Computed values

At the vdW-DF3-opt2 level, tetragonal Cu$_{5}$Zn$_{2}$Al (I4/mmm) shows an E$_{form}$ of -0.1 eV atom⁻¹.
At the r2SCAN meta-GGA level, Y2AgGa (P21/m) shows an E$_{form}$ of -0.5 eV atom⁻¹.
At the r2SCAN meta-GGA level, monoclinic Ca$_{3}$Ce$_{2}$PaN$_{6}$ (C2/m) shows an E$_{form}$ of -1.6 eV atom⁻¹.
According to PET-MAD-S 1.6 (machine-learned potential), Li2AgAuAs4 (P1) has an E$_{form}$ of -0.2 eV atom⁻¹.
At the rVV10 level, monoclinic Zr$_{4}$FeNiSb$_{2}$ (Pm) shows an E$_{form}$ of -0.5 eV atom⁻¹.
At the r2SCAN+rVV10 level, triclinic C$_{30}$H$_{32}$N$_{6}$NiO$_{4}$P$_{2}$S$_{4}$ (P-1) shows an E$_{form}$ of -0.1 eV atom⁻¹.
At the r2SCAN meta-GGA level, monoclinic YAuZn$_{11}$ (C2/m) shows an E$_{form}$ of -0.2 eV atom⁻¹.
At the r2SCAN meta-GGA level, trigonal LaMnSbO$_{6}$ (P-31c) shows an E$_{form}$ of -2.4 eV atom⁻¹.
According to OFR2, NiRhF6 (P-3) (remark: doubtful: it includes the strain energy of another functional's geometry) has an E$_{form}$ of -1.7 eV atom⁻¹.
At the DFT-LDA level, MgBi2S6 (C2/m) (remark: doubtful: it includes the strain energy of another functional's geometry) shows an E$_{form}$ of -0.5 eV atom⁻¹.
At the r2SCAN+rVV10 level, monoclinic Na$_{3}$CeAc$_{2}$S$_{6}$ (C2/m) shows an E$_{form}$ of -2.1 eV atom⁻¹.
At the r2SCAN+U+rVV10 level, tetragonal Ni$_{4}$(PO$_{4}$)$_{3}$ (I-42d) shows an E$_{form}$ of -1.9 eV atom⁻¹.
According to r2SCAN meta-GGA, MgIn10O16 (R3m) has an E$_{form}$ of -1.8 eV atom⁻¹.
According to r2SCAN meta-GGA, cubic InPt4Sm (F-43m, No. 216) has an E$_{form}$ of -0.9 eV atom⁻¹.
According to r2SCAN meta-GGA, monoclinic BiV$_{2}$SbO$_{8}$ (C2) has an E$_{form}$ of -2.1 eV atom⁻¹.
At the r2SCAN meta-GGA level, cubic MnCuZn$_{2}$ (Fm-3m) shows an E$_{form}$ of -0.1 eV atom⁻¹.